Simulation summary

PoO(TeO3) [C2/c] by a search for surface states (r²SCAN+rVV10) (remark: may differ on a face or cut of like energy) → calculated reach of empty surface states into the gap 0.01 eV, calculated reach of filled surface states into the gap 0.01 eV, calculated part of the gap that surface states fill 0.02 eV